First-principles data

According to r2SCAN+U+rVV10, CrSn3Br2Cl6 (C2/m) has a minimum chromium–chlorine bond distance d_min of 2.40 Å, a minimum tin–chlorine bond distance d_min of 2.82 Å and a minimum tin–bromine bond distance d_min of 2.94 Å.
According to r2SCAN, Ca5CdPb3 (P63/mcm) has a mean atomic volume of 30.2 A^3/atom.
At the HSE03 level, HgZnO2 (R-3m) shows a calculated VBM–CBM gap of 2.00 eV.
At the r2SCAN+rVV10 level, amorphous Ge25As14Te33Se28 (remark: a learned potential made the glass) shows a c_v (harmonic, 500 K) of 0.264 kJ/(kg K) and a c_v (harmonic, 600 K) of 0.265 kJ/(kg K).
According to r2SCAN, the Ba-Au-Al compound BaAu2Al3 (Cmcm, #63) has a Ba-site V_zz of -7.72 ×10²¹ V/m², a Ba quadrupolar asymmetry parameter η_Q of 0.01, a modulus of the barium nuclear quadrupole coupling e²Qq/h of 44.1 MHz and a highest NQR transition frequency for Ba of 22.0 MHz.
At the r2SCAN+rVV10 level, Cs2AmCl4 (cesium americium chloride) (I4/mmm, #139) shows an E_above_hull of 39 meV atom⁻¹, a cohesive energy of 3.76 eV per atom, a density ρ of 4.07 g/cm3 and a SOC-corrected formation energy of -2.378 eV per atom.
According to r2SCAN with HSE06 band edges, Fe on Y's site in YBiO3 (Pnma) (in the growth that favours it most) (remark: further charges may be stable) has a defect formation energy at the valence band maximum (q = +1) of 0.65 eV, a defect formation energy at the valence band maximum (q = 0) of 1.21 eV and a defect formation energy at the valence band maximum (q = -1) of 3.33 eV.
According to PBEsol, CdAlBiTe (R3m) has a net magnetization of 0.00 μB per atom.